DFT results

## AuAgPd2 [R3m, no. 160]
DFT-r2SCAN results
ΔHf: -0.05 eV/atom

## Co2Rh2Ir3 [C2/m]
DFT-r2SCAN results
cobalt 3d occupation number per atom: 7.7
centroid of the occupied Co 3d PDOS (EF = 0): -2.62 eV
rhodium 4d occupation number per atom: 8.2
centroid of the occupied Rh 4d PDOS (EF = 0): -3.33 eV
iridium 5d occupation number per atom: 7.9
centroid of the occupied Ir 5d PDOS (EF = 0): -3.80 eV

## PaSiB [P-6m2]
DFT-r2SCAN results
imaginary dielectric function ε2 (interband only) at 3 eV: 11
imaginary dielectric function ε2 (interband only) at 5 eV: 10

## ferroelectric NbLiO3 [R3c, no. 161], +1% equibiaxial strain in (11-20)
G0W0+BSE results
binding energy Eb of the lowest-energy direct exciton: 0.684 eV
energy of the first bright exciton: 5.179 eV
BSE refractive index at 589 nm: 2.261
lab value: unstrained NbLiO3 (R3c): refractive index = 2.25 (visible)

## InGdI6 [C2, no. 5]
r2SCAN+rVV10 results
mean atomic volume: 41.3 Å³ per atom

## Co2Dy3Ge4 [C2/m, no. 12]
DFT-r2SCAN results
remark: 4f moments left out
d ln M/d ln V: 2.00
bulk modulus: 99.6 GPa

## Au2CeNaP2 [P-3m1, no. 164]
DFT-r2SCAN results
reflectivity for light of wavelength 450 nm: 41 %
reflectivity for light of wavelength 550 nm: 43 %
reflectivity for light of wavelength 633 nm: 43 %
reflectivity for light of wavelength 650 nm: 43 %

## IrZrNd [P4/nmm, no. 129]
DFT-r2SCAN results
mean atomic volume: 24.3 Å³ per atom

## SmOF [R-3m], Zr on Sm's site, in the growth that favours it most
r2SCAN with HSE06 band edges results
E_f(q = +1, EF = E_VBM): -3.85 eV
E_f(q = 0, EF = E_VBM): 1.46 eV
E_f(q = -1, EF = E_VBM): 6.96 eV

## PtPdOs2Zr2Hf2Sb4 [Pmm2, no. 25]
DFT-r2SCAN results
bulk modulus B: 152 GPa

## 1:2 ordered perovskite Ta2MgBa3O9, Li_Mg
r2SCAN with HSE06 band edges results
acceptor ionization energy (0/-): 0.67 eV
Ec − ε(0/-): 4.19 eV

## AuRhMg3 [Cmcm, no. 63]
DFT-r2SCAN results
D(EF): 0.35 per eV per atom

## ordered Cd0.25Hg0.5Zn0.25S [Cm, no. 8], uniaxial strain ∥ [100]: -0.5%
DFT (LDA) results
energy relative to the unstrained structure: 0.131 meV/atom
σ (uniaxial, tension positive): -0.355 GPa

## Sc4Hf3ZrN8 [R-3m]
DFT-r2SCAN results
magnitude of the Zr quadrupole coupling constant: 0.960 MHz
Zr NQR frequency ν_NQR (highest line): 0.288 MHz

## Fd-3m C(111) on Im-3m W(111)
r2SCAN+rVV10 results
remark: this method missed its lab check
normal component of the film's electronic dielectric tensor: 5.88

## C16H12N2S2 [P21/m, no. 11]
r2SCAN+rVV10 shifted to the HSE06 gap results
long-wavelength index of refraction: 2.07
electronic dielectric constant: 4.29
n(589 nm): 2.27
zero-frequency electronic birefringence Δn(0): 0.622
Δn at 589 nm: 0.884
direct absorption edge (α = 1 μm⁻¹): 2.46 eV